Formula	Symmetry	Functional	Result
KrF3	P21/c	HSE06+D3	cell volume V 283.2 Å³; number of atoms in the cell 16
ZnIn2Te4	I-4	HSE06+D3	cell volume V (14 atoms) 446.5 Å³; volume per atom 31.89 Å³
NaTeO2Cl	P21/m	r²SCAN	cell volume V 183.3 Å³; number of atoms in the cell 10
LiCaAs	Pnma	r²SCAN	cell volume V 245.6 Å³; number of atoms in the cell 12